| crystal | symmetry | system | functional | remark | defect formation enthalpy with the Fermi energy at midgap [eV] |
|---|---|---|---|---|---|
| monoclinic In₂Se₃ | Cc, no. 9 | Mg-for-In substitution, Wyckoff position 4a at (0, 0.08, 0), chemical potentials most favourable to the defect | r²SCAN+rVV10 with HSE06 band edges | further charges may be stable | 0.66 |
| ScAsS3 | Pnma | Zr on Sc's site, in the growth that favours it most | r²SCAN+rVV10 with HSE06 band edges | further charges may be stable | -0.07 |
| o'-P₂O₅ | - | H interstitial, optimal growth conditions for forming the defect | r²SCAN+rVV10 with HSE06 band edges | - | 1.20 |
| CaPdP2O7 | Imma | interstitial O, in the growth that favours it most | r²SCAN with HSE06 band edges | further charges may be stable | 2.93 |
| orthorhombic BaZn₂As₂ | - | H interstitial, optimal growth conditions for forming the defect | r²SCAN with HSE06 band edges | - | 1.55 |
| monoclinic RhSnS | P2₁/c, no. 14 | As-for-S substitution, optimal growth conditions for forming the defect | r²SCAN with HSE06 band edges | - | 0.85 |
| hexagonal Dy₃CuGeSe₇ | P6₃, no. 173 | Ge on the Dy site, optimal growth conditions for forming the defect | r²SCAN with HSE06 band edges | further charges may be stable | 0.63 |
| monoclinic Cs₂Pd(N₃)₄ | P2₁/c, no. 14 | N monovacancy, Wyckoff position 4e at (0.16, 0.68, 0.63), chemical potentials fixed by the host's decomposition products | r²SCAN with HSE06 band edges | Its formation energy is below zero at every Fermi level, so either the crystal takes up this defect in bulk, or a competing phase that would limit it isn't listed | -1.05 |
| monoclinic SiSe₂ | P2₁/c, no. 14 | F-for-Se substitution, crystallographic site 4e at (0.01, 0.05, 0.75), synthesis conditions most favoring the defect | r²SCAN+rVV10 with HSE06 band edges | - | 1.66 |
| GeS | P21/m | O on S's site, in the growth that favours it most | r²SCAN+rVV10 with HSE06 band edges | The perfect crystal gains by a distortion that a defect or a carrier set off in another calculation, so it is probably unstable at 0 K, and these numbers are for the undistorted form | 0.82 |
| pre-perovskite PbTiO₃ | I4/m, no. 87 | vanadium-for-Ti substitution, optimal growth conditions for forming the defect | r²SCAN with HSE06 band edges | - | 0.00 |
| Al2GeSe | I-42d | Ho on Al's site, in the growth that favours it most | r²SCAN with HSE06 band edges | - | 2.16 |
| rhombohedral K₂Sn(NH₂)₆ | R3̄, no. 148 | Ba-for-K substitution, atomic chemical potentials pinned by the products of host decomposition | r²SCAN with HSE06 band edges | further charges may be stable | -0.37 |
| Cu2HfSe3 | C2/m | F on Se's site, site 4i at 0.42 0 0.65, in the growth that favours it most | r²SCAN with HSE06 band edges | - | 1.63 |
| tetragonal Mg₃BN₃ | P4/mmm, no. 123 | Sm-for-Mg substitution, Wyckoff position 1a at (0, 0, 0), chemical potentials most favourable to the defect | r²SCAN with HSE06 band edges | further charges may be stable | 0.95 |
| double perovskite La₂MgTiO₆ | - | N-for-O substitution, crystallographic site 4e at (0.26, 0.71, 0.04), synthesis conditions most favoring the defect | r²SCAN with HSE06 band edges | further charges may be stable | 1.51 |
| monoclinic La₂YRhO₆ | P2₁/c, no. 14 | Y on the La site, optimal growth conditions for forming the defect | r²SCAN with HSE06 band edges | - | 0.63 |
| normal spinel Mg2TiO4 | Fd-3m | F on O's site, in the growth that favours it most | r²SCAN with HSE06 band edges | - | -0.25 |
| orthorhombic ZrO₂ | Pca2₁, no. 29 | Au-for-Zr substitution, optimal growth conditions for forming the defect | r²SCAN with HSE06 band edges | - | 2.49 |
| monoclinic Pb₅O₄(SO₄) | P2₁/c, no. 14 | Li-for-Pb substitution, crystallographic site 4e at (0.38, 0.06, 0.62), synthesis conditions most favoring the defect | r²SCAN with HSE06 band edges | further charges may be stable | 0.66 |
| tetragonal MgBeSi₂P₄ | I4̄, no. 82 | H interstitial, optimal growth conditions for forming the defect | r²SCAN with HSE06 band edges | - | 1.39 |
| Cu6Zn3Sn3Se4S8 | Cm | S on Se's site, site 2a at 0.22 0 0.42, in the growth that favours it most | r²SCAN with HSE06 band edges | - | -0.03 |
| monoclinic Cu₂HgSiTe₂S₂ | C2, no. 5 | S on the Te site, optimal growth conditions for forming the defect | r²SCAN with HSE06 band edges | - | 0.30 |
| rutile SnO₂ | P4₂/mnm, no. 136 | Cr-for-Sn substitution, optimal growth conditions for forming the defect | r²SCAN with HSE06 band edges | - | 0.76 |